Formula; Symmetry; Theory; Remark; Result
L10 FeNi; P4/mmm; r2SCAN meta-GGA; -; total spin moment per formula unit 3.53 μB
Ag3AsBr6; C2/m; r2SCAN meta-GGA; -; total magnetic moment per formula unit 0.00 Bohr magnetons
La5Ir2O12; C2/m; r2SCAN meta-GGA; -; total spin moment per formula unit 0.00 μB
AgV2S4; I41/amd; r2SCAN meta-GGA; -; magnetic moment per formula unit 3.00 μB
lead manganite; R-3; r2SCAN+U+rVV10; -; total spin moment 0.00 μB/formula unit
VOs3B4; P-6m2; r2SCAN meta-GGA; -; magnetic moment 0.00 μB/formula unit
K3CoFe3O8; P1; HSE06 hybrid DFT; -; magnetic moment 20.00 μB/formula unit
RbSn2Cl5; I4/mcm; HSEsol; -; net moment per formula unit 0.00 μB
SrTi2Sb2O; P4/mmm; r2SCAN meta-GGA; -; magnetic moment per formula unit 0.00 μB
NiOsSb4; P21/c; r2SCAN meta-GGA; -; magnetic moment per formula unit 0.00 μB
terbium disulfide; P21/c; DFT (PBEsol); 4f moments left out; total spin moment per formula unit 0.00 μB
Ba2MnO4; I4/mmm; r2SCAN meta-GGA; not the ground state; net moment 3.00 μB/formula unit